DFT results

formula, symmetry, functional, cell volume [Å³], number of atoms in the cell
tetragonal Hg2AgInSe4, I-42m, r²SCAN, 461.0, 16